DFT results

crystal	method	remark	static dielectric constant
glassy Sb₄₀Se₃₆S₂₄	DFT-r2SCAN	a learned potential made the glass	28.528